Calculations on Co1 F6 Tl2 in C2/m with r2SCAN+U yield an energy above hull of 160 meV/atom, a states at Fermi level of 0.25 per eV per atom, an unenhanced Sommerfeld coefficient of 5.40 mJ/(mol K²), a density of 7.70 g/cm³ and a formation energy with spin-orbit coupling of -1.944 eV/atom.
Calculations on Al2 O1 Ti6 in P-3m1 with PBEsol+DMFT yield an electronic heat capacity coefficient γ of 24.156 mJ/(mol K²).
With a learned potential, harmonic, on a structure that the potential relaxed and DFT didn't, we obtain for Os1 P1 Te1 in P2₁/c (element: Te) a ratio of the lowest phonon gap's upper edge to its lower (1 if there is no gap) by a learned potential of 1.32, a zero-point energy by a learned potential of 43.9 meV per atom, a vibrational entropy at 298 K by a learned potential of 78.6 J/(mol K), a mean frequency of Te's vibrations by a learned potential of 169 cm⁻¹ and a root-mean-square displacement of Te along one axis at 298 K by a learned potential of 0.054 Å.
Calculations on Ag1 Al1 in P-6m2 with r2SCAN yield an energy above hull of 22 meV/atom, a cohesive energy of 3.25 eV/atom, a states at Fermi level of 0.22 per eV per atom, an unenhanced Sommerfeld coefficient of 1.02 mJ/(mol K²) and a density of 6.82 g/cm³.
With r2SCAN, we obtain for Al1 V3 in Pm-3n an isochoric heat capacity (50 K) of 14.4 J/(mol K), an isochoric heat capacity (100 K) of 48.4 J/(mol K), an isochoric heat capacity (200 K) of 80.0 J/(mol K), an isochoric heat capacity (298 K) of 90.0 J/(mol K), an isochoric heat capacity (600 K) of 97.2 J/(mol K) and an isochoric heat capacity (1000 K) of 98.8 J/(mol K).
Calculations on PrCoIn2 in Cmmm (double counting: fixed, bands: r2scan, kelvin: 600) with r2SCAN+DMFT at 600 K with a fixed double counting (remark: 4f levels left out) yield a magnetic ions' share of the states at the poorer edge of the gap by DMFT, taken as 0 if there is no gap or a wide band sets it of 0.00 % and an electronic heat capacity coefficient by DMFT of 10.4 mJ/(mol K²).
Calculations on Al4 Rh1 Y1 in Cmcm with r2SCAN yield an energy above hull of 82 meV/atom, a cohesive energy of 4.71 eV/atom, a states at Fermi level of 0.28 per eV per atom, an unenhanced Sommerfeld coefficient of 3.96 mJ/(mol K²) and a density of 4.60 g/cm³.
With r2SCAN, we obtain for Cs2 O12 Os1 Pa3 in R-3m an energy above hull of 50 meV/atom, a cohesive energy of 6.32 eV/atom, a states at Fermi level of 0.14 per eV per atom, an unenhanced Sommerfeld coefficient of 5.8 mJ/(mol K²), a density of 6.41 g/cm³ and a formation energy with spin-orbit coupling of -2.857 eV/atom.
With PBEsol+DMFT, we obtain for In1 Ni2 Pt1 in I-4m2 an electronic heat capacity coefficient γ of 16.660 mJ/(mol K²).
With r2SCAN, we obtain for Cu3 Ta1 Zn2 in P4/mmm an energy above hull of 53 meV/atom, a cohesive energy of 3.81 eV/atom, a states at Fermi level of 0.37 per eV per atom, an unenhanced Sommerfeld coefficient of 5.22 mJ/(mol K²), a density of 10.52 g/cm³ and a formation energy with spin-orbit coupling of -0.045 eV/atom.
Calculations on Ir1 Ru5 V2 in Cm with r2SCAN yield an energy above hull of 17 meV/atom, a cohesive energy of 6.23 eV/atom, a states at Fermi level of 0.83 per eV per atom, an unenhanced Sommerfeld coefficient of 15.60 mJ/(mol K²), a density of 12.3 g/cm³ and a formation energy with spin-orbit coupling of -0.239 eV/atom.
Calculations on V2Ga in I4/mmm with r2SCAN yield an energy above hull of 35 meV/atom, a cohesive energy of 4.31 eV/atom, a states at Fermi level of 1.11 per eV per atom, an unenhanced Sommerfeld coefficient of 7.86 mJ/(mol K²) and a density of 6.81 g/cm³.
With r2SCAN, we obtain for Al5 V6 Zn1 in Immm a cohesive energy of 4.26 eV/atom, a states at Fermi level of 0.26 per eV per atom, an unenhanced Sommerfeld coefficient of 7.4 mJ/(mol K²) and a density of 4.81 g/cm³.
Calculations on CaLa2Mg in P4/mmm with r2SCAN yield an energy above hull of 46 meV/atom, a cohesive energy of 2.94 eV/atom, a states at Fermi level of 0.96 per eV per atom, an unenhanced Sommerfeld coefficient of 9.08 mJ/(mol K²) and a density of 3.93 g/cm³.
With r2SCAN, we obtain for 4H-SiC in P6₃mc an entropy at 298.15 K of 16.270 J/(mol K). In experiments on SiC (phase not stated), the standard entropy is 16.5 J/(mol K) (298 K).
Calculations on Ti6CoCu5 in C2/m with PBEsol+DMFT yield an electronic heat capacity coefficient γ of 55.54 mJ/(mol K²).
With PBEsol+DMFT, we obtain for Ba1 Ca1 Ni2 Si2 in P4mm an electronic heat capacity coefficient γ of 10.272 mJ/(mol K²).
Calculations on non-crystalline Sb₁₆S₈₄ with r2SCAN+rVV10 (remark: a learned potential made the glass) yield a vibrational entropy at 300 K of 4.13 k_B per atom and a zero-point energy of 38.9 meV/atom.
Calculations on Co1 Pt2 Sc3 in P4/mmm (at 8 GPa) with PBEsol+DMFT yield an electronic heat capacity coefficient γ of 13.632 mJ/(mol K²).
With r2SCAN, we obtain for Ca2 In1 La1 in P4/mmm an energy above hull of 100 meV/atom, a cohesive energy of 2.95 eV/atom, a states at Fermi level of 0.41 per eV per atom, an unenhanced Sommerfeld coefficient of 3.84 mJ/(mol K²) and a density of 4.17 g/cm³.
Calculations on Rb2(H3PO4)(SeO4) in Pc with r2SCAN yield a vibrational entropy (50 K) of 51 J/(mol K), a vibrational entropy (100 K) of 125 J/(mol K), a vibrational entropy (200 K) of 234 J/(mol K), a vibrational entropy (298 K) of 316 J/(mol K), a vibrational entropy (600 K) of 501 J/(mol K) and a vibrational entropy (1000 K) of 664 J/(mol K).
With PBEsol+DMFT, we obtain for the (110) surface of Co2NiCu2 in I4mm (3.5 Å film) an electronic heat capacity coefficient γ of 142.25 mJ/(mol K²).
With PBEsol+DMFT, we obtain for Ag3TiAl4 in P4/mmm an electronic heat capacity coefficient γ of 9.872 mJ/(mol K²).
With PBEsol+DMFT, we obtain for C6 Cr1 V2 in P6/mmm (on the lattice of V2CrB6) an electronic heat capacity coefficient γ of 27.864 mJ/(mol K²).
Calculations on Au1 Ca1 In1 Mg1 in Amm2 with r2SCAN yield an energy above hull of 18 meV/atom, a cohesive energy of 3.03 eV/atom, a states at Fermi level of 0.40 per eV per atom, an unenhanced Sommerfeld coefficient of 3.80 mJ/(mol K²), a density of 6.64 g/cm³ and a formation energy with spin-orbit coupling of -0.639 eV/atom.
With r2SCAN, we obtain for K3 Na1 O8 W2 in C2/c an isochoric heat capacity (50 K) of 99 J/(mol K), an isochoric heat capacity (100 K) of 176 J/(mol K), an isochoric heat capacity (200 K) of 246 J/(mol K), an isochoric heat capacity (298 K) of 280 J/(mol K), an isochoric heat capacity (600 K) of 323 J/(mol K) and an isochoric heat capacity (1000 K) of 339 J/(mol K).
With r2SCAN, we obtain for Hf1 Pd4 Sb4 Ti2 in I-42m a vibrational entropy (50 K) of 41 J/(mol K), a vibrational entropy (100 K) of 133 J/(mol K), a vibrational entropy (200 K) of 285 J/(mol K), a vibrational entropy (298 K) of 386 J/(mol K), a vibrational entropy (600 K) of 573 J/(mol K) and a vibrational entropy (1000 K) of 712 J/(mol K).
Calculations on Al4 Ga1 Ge1 Mn2 in P-6m2 (1 + 1 superlattice) with PBEsol+DMFT yield an electronic heat capacity coefficient γ of 21.896 mJ/(mol K²).
With r2SCAN, harmonic, we obtain for ordered W₀.₅Mo₀.₅B in Amm2 a ratio of the lowest phonon gap's upper edge to its lower (1 if there is no gap) by r2SCAN of 1.83, a zero-point energy by r2SCAN of 70.3 meV per atom and a vibrational entropy at 298 K by r2SCAN of 36.8 J/(mol K).
With PBEsol+DMFT, we obtain for Cu1 Nb2 Sb3 in P-4m2 (+1.5% uniaxial strain along [001]) an electronic heat capacity coefficient γ of 11.052 mJ/(mol K²).
Calculations on Au3 Cr1 Ti4 in P4/mmm with r2SCAN yield an energy above hull of 67 meV/atom, a cohesive energy of 4.39 eV/atom, a states at Fermi level of 0.67 per eV per atom, an unenhanced Sommerfeld coefficient of 12.72 mJ/(mol K²), a density of 10.62 g/cm³ and a formation energy with spin-orbit coupling of -0.357 eV/atom.
With r2SCAN, we obtain for Co1 Pt1 Ti2 in P2/m an energy above hull of 69 meV/atom, a cohesive energy of 5.58 eV/atom, a states at Fermi level of 0.60 per eV per atom, an unenhanced Sommerfeld coefficient of 5.68 mJ/(mol K²), a density of 10.05 g/cm³ and a formation energy with spin-orbit coupling of -0.634 eV/atom.